Calculated properties

| crystal | symmetry | functional | total magnetic moment per atom [μB per atom] |
|---|---|---|---|
| CoFeB2 | Amm2 | PBEsol+SOC | 0.2 |
| scandium antimonide (ScSb2) | P4/nmm | r2SCAN+rVV10 | 0.0 |